Simulation summary

WC gives CuCo<sub>2</sub>Sn<sub>2</sub> [Pmma] (biaxially strained by +1.6% in the (100) plane) a mean density of states in a window of roughly ±0.2 eV centred on E<sub>F</sub> of 0.695 states/eV per atom, a near-E<sub>F</sub> spin polarization of -18.58 % and a maximum local spin moment of 0.343 Bohr magnetons.
PBEsol+SOC predicts that TaNbFe [Imma] has a mean density of states in a window of roughly ±0.2 eV centred on E<sub>F</sub> of 1.077 states/eV per atom.
MS-PBEl predicts that ZrTi<sub>5</sub>C<sub>4</sub> [P3m1] has a mean density of states in a window of roughly ±0.2 eV centred on E<sub>F</sub> of 0.300 states/eV per atom.
SG4 predicts that Ca2LaPt2PdGa3 [Amm2] has a mean density of states in a window of roughly ±0.2 eV centred on E<sub>F</sub> of 0.555 states/eV per atom.